Calculated properties

DFT (r2SCAN) run on CaGe₂S₄ (Pnma) finished: field gradient Vzz (Ca) = 1.18 ×10²¹ V/m², field gradient's asymmetry (Ca) = 0.16, quadrupole coupling size (Ca) = 1.17 MHz, highest NQR line (Ca) = 0.250 MHz